DFT results

We ran HSE06 on the neutral zinc vacancy in La₅Ag₂Zn (space group I4/mcm, tetragonal) (32-atom host supercell) and found that its density of electronic states g(E) within roughly 0.4 eV on either side of the Fermi level is 0.930 states/eV per atom.
We ran PBEsol on the neutral nitrogen vacancy (next to 3 Hf and 3 Zr) in HfZr₂TiN₄ (space group P3m1, trigonal) (32-atom host supercell) and found that its density of electronic states g(E) within roughly 0.4 eV on either side of the Fermi level is 0.334 states/eV per atom.
We ran HISS on a neutral Ni-on-Ag antisite (site 7 of 8) in NiAg8In5 (space group Pm) (28-atom cell) and found that its density of electronic states g(E) within roughly 0.4 eV on either side of the Fermi level is 0.279 states/eV per atom.
We ran SOGGA on substitutional tungsten on the niobium site in Nb₂Cr₃Fe (space group R3̄m, rhombohedral) (sublattice concentration 1/8) and found that its density of electronic states g(E) within roughly 0.4 eV on either side of the Fermi level is 1.226 states/eV per atom, its spin polarization near the Fermi level is 7.64 %, its total spin magnetic moment of the cell is 8.862 μ_B and its max. atomic spin moment m_s is 1.452 μ_B.
We ran HSE06 on Ti₃GaN₂ (space group P6₃/mmc, hexagonal) and found that its density of electronic states g(E) within roughly 0.4 eV on either side of the Fermi level is 0.383 states/eV per atom.
We ran PBEsol on SrRhAs (space group P63/mmc) and found that its density of electronic states g(E) within roughly 0.4 eV on either side of the Fermi level is 0.763 states/eV per atom.
When Al substituting for Ta in 2H-TaSe2 (space group P63/mmc) (1 in 8) is calculated with rVV10 (remark: doubtful: the cells may differ in a second way, such as a distortion that only some of them made, so their differences needn't come from the stated change), the density of electronic states g(E) within roughly 0.4 eV on either side of the Fermi level is 0.597 states/eV per atom.
When substitutional bismuth on the tin site (site 1 of 2) in Ta₂Sn₃Se₁₀ (space group P1̄, triclinic) (sublattice concentration 1/6) is calculated with rVV10, the density of electronic states g(E) within roughly 0.4 eV on either side of the Fermi level is 0.342 states/eV per atom.
We ran PBEsol on MnRhPd₆ (space group P4/mmm, tetragonal) (remark: doubtful) and found that its density of electronic states g(E) within roughly 0.4 eV on either side of the Fermi level is 1.350 states/eV per atom and its max. atomic spin moment m_s is 3.694 μ_B.
We ran r2SCAN on NiTl₂PbO₆ (space group C2, monoclinic) and found that its density of electronic states g(E) within roughly 0.4 eV on either side of the Fermi level is 0.501 states/eV per atom.
We ran HSE06 on D019 Ni₃Sn and found that its density of electronic states g(E) within roughly 0.4 eV on either side of the Fermi level is 0.370 states/eV per atom.
When orthorhombic TiNiSi (space group Pnma, orthorhombic) ([100] axis strained uniaxially by -1%) is calculated with PBEsol, the density of electronic states g(E) within roughly 0.4 eV on either side of the Fermi level is 0.536 states/eV per atom, the E(ε) − E(0) is 1.048 meV per atom and the σ (uniaxial, tension positive) is -2.414 GPa.
We ran mBEEF on Nb7B6S (space group C2) (middle pair) and found that its density of electronic states g(E) within roughly 0.4 eV on either side of the Fermi level is 0.366 states/eV per atom.
When Ir substituting for Pt (site 5 of 6) in Pt6Pd4Si5 (space group C2) (1 in 12) is calculated with BEEF-vdW, the density of electronic states g(E) within roughly 0.4 eV on either side of the Fermi level is 0.384 states/eV per atom.
When Sr2In (space group P31m) is calculated with vdW-DF2, the density of electronic states g(E) within roughly 0.4 eV on either side of the Fermi level is 0.926 states/eV per atom.
We ran MS1 on Pb₃Si₄Ge₇ (space group R3m, rhombohedral) (in the Sn₃Si₄Ge₇ lattice) and found that its density of electronic states g(E) within roughly 0.4 eV on either side of the Fermi level is 0.146 states/eV per atom.